- LiNbO2 in R3m: vdW-DF3-opt2 unit-cell volume (hexagonal axes) 115.5 Å³, number of atoms in the cell 12
- RaIF in P4/nmm: r²SCAN+rVV10 unit-cell volume 183.1 Å³, number of formula units Z 2